Calculated properties

Crystal, Space group, Case, Method, Remark, Result
monoclinic scandium tungsten nitride ScWN₃, "P2₁/m, no. 11", self-trapped electron, r²SCAN, no self-trapped carrier was found, trapping energy 0.00 eV
ilmenite-type calcium metastannate, -, self-trapped hole, r²SCAN, -, trapping energy 0.66 eV; level above valence band 2.07 eV; distortion energy 1.41 eV
γ-tricalcium orthophosphate, -, self-trapped hole, r²SCAN, -, trapping energy 0.99 eV; level above valence band 2.54 eV; distortion energy 1.55 eV
hexagonal digallium trisulfide, -, self-trapped electron, r²SCAN, no self-trapped carrier was found, trapping energy 0.00 eV